Calculated properties

formula; symmetry; case; method; magnetic moment per atom [μB/atom]
Nd2Ir3Pt; R-3m; -; DFT-LDA; 1.06
NiAlAtO6; P42nm; -; r2SCAN+U; 0.00
monoclinic HfCeK2S4; P2/m; -; r2SCAN+rVV10; 0.00
cubic CuTlRb2F6; Fm-3m; -; DFT (r2SCAN); 0.00
cubic Re2Cd2O7; Fd-3m; -; revTPSS; 0.00
orthorhombic NpBaCs2O5; Immm; -; DFT (r2SCAN); 0.00
Pd27Te5; F-43m; -; DFT (r2SCAN); 0.00
tetragonal lanthanum manganite (LaMnO3); P4/mbm; -; DFT (r2SCAN); 0.80
hexagonal molybdenum trioxide (MoO3); P63/m; -; r2SCAN+U+rVV10; 0.00
monoclinic Au8Cu2V; C2/m; -; DFT (r2SCAN); 0.00
hexagonal TiLaGe3; P63/mmc; -; DFT (r2SCAN); 0.00
Ta5W17GeSb; I4/mmm; -; DFT (r2SCAN); 0.00
hexagonal CeSH; P63/mmc; -; MGGAC; 0.33
tetragonal tin dioxide (SnO2); I-42d; -; DFT (r2SCAN); 0.00
MoN; Cmc21; -; DFT (r2SCAN); 0.00
tetragonal AgCo6Ni; P4/mmm; external pressure of 9 GPa; r2SCAN+rVV10; 1.49